Boltzmann equation in the hybrid HSE06 predicts that Mg2InN in P63/mmc (remark: without scattering by electrons; metallic, and in good metals electrons carry most of the heat; the lattice part leaves out scattering by electrons, so may be too high) has a Wiedemann–Franz estimate of the electron thermal conductivity in r2SCAN at 300 K of 18.00 W m-1 K-1, a κ_L anisotropy (max/min) at 300 K from the HSE06 phonon BTE of 4.87, a lowest directional lattice thermal conductivity at 300 K from the Boltzmann transport equation with HSE06 of 2.00 W m-1 K-1 and a Tr(κ_ph)/3 at 300 K at the HSE06 level of 7.2 W m-1 K-1.
r²SCAN gives Zr4AlC2S in P-6m2 (remark: metallic, and in good metals electrons carry most of the heat) an electronic thermal conductivity from the Wiedemann–Franz law at 300 K of 27 W m-1 K-1, a bulk-to-shear modulus ratio of 1.33, a longitudinal sound velocity of 7.21 km/s, a S-wave velocity V_S of 4.42 km/s, a mean acoustic wave velocity of 4.88 km/s, a T_D of 571 K and a minimum phonon thermal conductivity of 1.4 W m-1 K-1.
r²SCAN gives HfZrC2 in P4/mmm (remark: metallic, and in good metals electrons carry most of the heat) an electronic thermal conductivity from the Wiedemann–Franz law at 300 K of 44 W m-1 K-1, a bulk-to-shear modulus ratio of 1.30, a longitudinal sound velocity of 7.11 km/s, a S-wave velocity V_S of 4.39 km/s, a mean acoustic wave velocity of 4.84 km/s, a T_D of 616 K and a minimum phonon thermal conductivity of 1.6 W m-1 K-1.
r²SCAN gives Ta2W3Mo2 in R-3m (remark: metallic, and in good metals electrons carry most of the heat) an electronic thermal conductivity from the Wiedemann–Franz law at 300 K of 130 W m-1 K-1, a bulk-to-shear modulus ratio of 2.29, a longitudinal sound velocity of 5.19 km/s, a S-wave velocity V_S of 2.73 km/s, a mean acoustic wave velocity of 3.05 km/s, a T_D of 358 K and a minimum phonon thermal conductivity of 0.92 W m-1 K-1.
r²SCAN predicts that Sc2Rh3In2 in R-3m (remark: metallic, and in good metals electrons carry most of the heat) has an electronic thermal conductivity from the Wiedemann–Franz law at 300 K of 53 W m-1 K-1, a bulk-to-shear modulus ratio of 2.94, a longitudinal sound velocity of 4.75 km/s, a S-wave velocity V_S of 2.30 km/s, a mean acoustic wave velocity of 2.58 km/s, a T_D of 292 K and a minimum phonon thermal conductivity of 0.75 W m-1 K-1.
r²SCAN gives Ti2S in Pnnm (at 300 K) (remark: metallic, and in good metals electrons carry most of the heat; the lattice part leaves out scattering by electrons, so may be too high) a carrier thermal conductivity LσT at 300 K calculated with PBEsol of 8.7 W m-1 K-1, a κ_L along a of 8.0 W m-1 K-1, a phonon thermal conductivity along b of 7.3 W m-1 K-1 and a lattice thermal conductivity along [001] of 18 W m-1 K-1.
r²SCAN gives ZrVCu2Ge4 in P4mm (remark: metallic, and in good metals electrons carry most of the heat) an electronic thermal conductivity from the Wiedemann–Franz law at 300 K of 22 W m-1 K-1, a bulk-to-shear modulus ratio of 1.60, a longitudinal sound velocity of 5.65 km/s, a S-wave velocity V_S of 3.29 km/s, a mean acoustic wave velocity of 3.65 km/s, a T_D of 439 K and a minimum phonon thermal conductivity of 1.1 W m-1 K-1.
r²SCAN gives NiRhSi4 in R-3m (remark: metallic, and in good metals electrons carry most of the heat) an electronic thermal conductivity from the Wiedemann–Franz law at 300 K of 54 W m-1 K-1, a bulk-to-shear modulus ratio of 3.36, a longitudinal sound velocity of 6.65 km/s, a S-wave velocity V_S of 3.07 km/s, a mean acoustic wave velocity of 3.46 km/s, a T_D of 428 K and a minimum phonon thermal conductivity of 1.2 W m-1 K-1.
r²SCAN predicts that YNi2GaSi in P4/nmm (remark: metallic, and in good metals electrons carry most of the heat) has an electronic thermal conductivity from the Wiedemann–Franz law at 300 K of 33 W m-1 K-1, a bulk-to-shear modulus ratio of 2.44, a longitudinal sound velocity of 5.67 km/s, a S-wave velocity V_S of 2.91 km/s, a mean acoustic wave velocity of 3.26 km/s, a T_D of 392 K and a minimum phonon thermal conductivity of 1.0 W m-1 K-1.
r²SCAN gives Mg3RhIr2Ga3 in P-62m (remark: metallic, and in good metals electrons carry most of the heat) an electronic thermal conductivity from the Wiedemann–Franz law at 300 K of 54 W m-1 K-1, a bulk-to-shear modulus ratio of 2.34, a longitudinal sound velocity of 4.78 km/s, a S-wave velocity V_S of 2.49 km/s, a mean acoustic wave velocity of 2.79 km/s, a T_D of 333 K and a minimum phonon thermal conductivity of 0.88 W m-1 K-1.
r²SCAN predicts that shandite-type Ni3Sn2S2 in R-3m (remark: metallic, and in good metals electrons carry most of the heat) has an electronic thermal conductivity from the Wiedemann–Franz law at 300 K of 20 W m-1 K-1, a bulk-to-shear modulus ratio of 2.06, a longitudinal sound velocity of 4.42 km/s, a S-wave velocity V_S of 2.40 km/s, a mean acoustic wave velocity of 2.68 km/s, a T_D of 314 K and a minimum phonon thermal conductivity of 0.80 W m-1 K-1.
r²SCAN predicts that ScTi2N in Cmmm (remark: metallic, and in good metals electrons carry most of the heat) has an electronic thermal conductivity from the Wiedemann–Franz law at 300 K of 23 W m-1 K-1, a bulk-to-shear modulus ratio of 1.69, a longitudinal sound velocity of 7.28 km/s, a S-wave velocity V_S of 4.19 km/s, a mean acoustic wave velocity of 4.65 km/s, a T_D of 560 K and a minimum phonon thermal conductivity of 1.4 W m-1 K-1.